{"compound": "monoclinic Ca2 O6 Rb2 U1", "space_group": "C2/m, #12", "method": "r²SCAN", "unit cell volume (22 atoms) [Å³]": 405.7}
{"compound": "Sr2CuGa", "space_group": "R3m", "method": "HISS", "conventional cell volume (hexagonal axes) [Å³]": 414.7, "number of formula units Z": 3, "volume per atom [Å³]": 34.56}
{"compound": "ZrHfRu", "space_group": "I4mm", "method": "SOGGA", "volume of the conventional unit cell (6 atoms) [Å³]": 108.4, "volume per atom [Å³]": 18.06}
{"compound": "cubic Fe1 In1 Ru1 Ta1", "space_group": "F-43m, #216", "method": "vdW-DF3-opt2", "unit-cell volume [Å³]": 239.7, "number of atoms in the cell": 16}
{"compound": "tetragonal B1 C5 K1", "space_group": "I-4m2, #119", "method": "r²SCAN", "unit cell volume (14 atoms) [Å³]": 103.5}
{"compound": "Al2In2PAsSb2", "space_group": "Fmm2", "method": "r²SCAN+D3(BJ)", "unit cell volume [Å³]": 882.3, "number of formula units Z": 4, "volume per atom [Å³]": 27.57}
{"compound": "MoSi2-type FeAl2", "method": "r²SCAN", "cell volume [Å³]": 75.90, "number of formula units Z": 2, "volume per atom [Å³]": 12.65}
{"compound": "Cs8NaAu6", "space_group": "R-3", "method": "GGA-PBEsol", "volume of the unit cell (hexagonal axes) [Å³]": 1856, "number of formula units Z": 3, "volume per atom [Å³]": 41.25}
{"compound": "orthorhombic Al2 Ir4 Sb3 Ta3", "space_group": "Fmm2, #42", "method": "r²SCAN+rVV10", "cell volume (Z = 4) [Å³]": 916.8}
{"compound": "trigonal Au1 Cu2 Sn3", "space_group": "P-3m1, #164", "method": "PET-OMat-S (machine-learned potential)", "unit cell volume [Å³]": 249.7, "number of formula units Z": 2, "volume per atom [Å³]": 20.81}
{"compound": "trigonal H2 O3 Pb2", "space_group": "P-3m1, #164", "method": "r²SCAN+rVV10", "unit cell volume [Å³]": 100.9, "number of atoms in the cell": 7}
{"compound": "tetragonal Na1 O4 Rb1 Se1", "space_group": "I-4, #82", "method": "MS-B86bl", "unit-cell volume [Å³]": 330.0, "number of formula units Z": 2}